Sr3InO in Pm-3m was studied in PBEsol (remark: doubtful: the average over energy may be far from the value at the Fermi level itself, and can even change the other way), where its density of states N(E) averaged over approximately E_F ± 0.4 eV equals 0.689 states/eV per atom. Within r2SCAN+rVV10 with HSE06 band edges, SiO2(001) (P41212) with a Ba2HfS4(001) (I4/mmm) overlayer is found to have a VBO (film relative to the substrate) of 2.55 eV and a CBO (film relative to the substrate) of -3.39 eV. The (110) surface of Ca3MgIn in Cmcm (ending in Ca over In, Ca and Mg) was studied in r2SCAN, where its electron work function equals 2.92 eV. Rb4Fe2O5 in C2/c was studied in HSE06, where its calculated min. direct gap equals 3.89 eV. A neutral Rh monovacancy (VRh) in RuRhAl2 in Fm-3m (simulation box of 32 atoms) was studied in HSE06, where its density of states N(E) averaged over approximately E_F ± 0.4 eV equals 0.273 states/eV per atom. Within HSE06, Ce incorporated on the La site (CeLa) in amorphous La–Si–O (18.2 at.% La, 18.2 at.% Si and 63.6 at.% O) (remark: this method missed its lab check; a learned potential made the glass) is found to have a SD of vertical charge transition level from E_VBM across defect sites (q: +1 → 0) of 0.49 eV and a SD of vertical charge transition level from E_VBM across defect sites (q: 0 → +1) of 0.41 eV. Within HSE06, Ca3Cu12PdO16 in Fmm2 is found to have an E_form of -1.04 eV/atom. Conduction electrons in potassium dawsonite (KAl(CO3)(OH)2) was studied in HSE06 with spin–orbit coupling, where its peak thermoelectric power factor per relaxation time at 300 K equals 3.5 ×10¹⁰ W/(m K² s), its peak thermoelectric power factor per relaxation time at 600 K equals 9.6 ×10¹⁰ W/(m K² s) and its peak thermoelectric power factor per relaxation time at 900 K equals 18 ×10¹⁰ W/(m K² s). Y8Al3Ge9 in C2/m was studied in r2SCAN, where its shortest Ge–Ge bond length equals 2.58 Å, its closest Al–Ge contact distance equals 2.65 Å and its closest Y–Ge contact distance equals 2.99 Å. Within r2SCAN, La2H4S in R-3m is found to have a specific heat c_v at 298 K of 0.322 J g⁻¹ K⁻¹. La4PtZn3 in P4/mmm was studied in r2SCAN, where its electronic density of states N(E_F) with SO coupling equals 0.85 per eV per atom and its atomisation energy per atom including spin-orbit effects equals 3.65 eV/atom. Cs10Si4Te3 in P1 was studied in r2SCAN, where its mass density equals 3.70 g cm⁻³, its E_hull (compound itself excluded from the hull) equals 45 meV atom⁻¹ and its cohesive energy per atom equals 2.59 eV/atom. Si incorporated on the As sublattice (SiAs) in InGaAsSb in P4mm (substitution level 1/8) was studied in BEEF-vdW, where its density of states N(E) averaged over approximately E_F ± 0.4 eV equals 0.407 states/eV per atom. SrCdOTe in Cmc21 was studied in MACE-MPA-0+D3(BJ) (machine-learned potential), where its volume per atom equals 25.5 Å^3/atom. YbAl2S4 in Cccm was studied in r2SCAN, where its rms vibrational amplitude of ytterbium along a single axis at T = 0 K equals 0.041 Å, its rms vibrational amplitude of aluminum along a single axis at T = 0 K equals 0.052 Å and its rms vibrational amplitude of sulfur along a single axis at T = 0 K equals 0.053 Å. BaMgO2 in P4/nmm was studied in BEEF-vdW, where its electron effective mass equals 0.55 m_e. Within r2SCAN+U, CoRh2O4 in Fd-3m is found to have a cobalt phonon band centre of 204 cm⁻¹, a rhodium phonon band centre of 261 cm⁻¹ and an oxygen phonon band centre of 493 cm⁻¹. Within r2SCAN+rVV10, K3Y3HfSe8 in R-3m is found to have a m_e* (DOS) of 0.69 m_e, an effective DOS N_c (T = 300 K) of 1.4e+19 per cm³, an E_CB2 − E_CB1 of 0.19 eV, a m_h* of 0.70 m_e, a DOS effective mass m*_DOS (holes) of 1.6 m_e and a N_V (300 K) of 5.1e+19 per cm³. Within r2SCAN+U+rVV10, KMgVBr6 in C2/c is found to have a volume per atom of 30.7 Å^3/atom. Within r2SCAN, the 121Sb Mössbauer parameters of BaVSbO6 in P-31c is found to have an isomer shift at Sb nuclei (InSb standard) of 7.70 mm/s, a Mössbauer quadrupole coupling of antimony of -0.36 mm/s, a V_zz(Sb) of 0.83 ×10²¹ V/m² and a η of the EFG at Sb of 0.00. A (10-12)-oriented surface of LaCuSn in P63/mmc was studied in r2SCAN, where its electron work function equals 3.22 eV. Within r2SCAN+rVV10, RbNdTe4 in P4/nbm is found to have a mean on-site interatomic force constant (IFC) for Rb of 27 N/m, a mean on-site interatomic force constant (IFC) for Nd of 104 N/m and a mean on-site interatomic force constant (IFC) for Te of 81 N/m. Within PBEsol, SrB2PtO6 in R-3 is found to have a photon energy at which the absorption coefficient reaches 10 μm⁻¹ of 2.660 eV, a reflectance R at λ = 589 nm of 18.10 %, a n(589 nm) of 2.481, an Im(ñ) at 589 nm of 0.000 and a n(193 nm) of 1.748. alpha-zinc diphosphate was studied in r2SCAN shifted to the HSE06 gap, where its energy at which direct absorption first reaches 1 per micrometre equals 6.92 eV, its calculated offset of the absorption onset above the band gap equals 0.98 eV, its energy at which direct absorption first reaches 10 per micrometre equals 8.02 eV, its optical absorption coefficient for vertical transitions at a wavelength of 589 nm equals 0.00 per μm and its ideal PCE at 0.5 μm absorber thickness (direct transitions only) equals 0.0 %.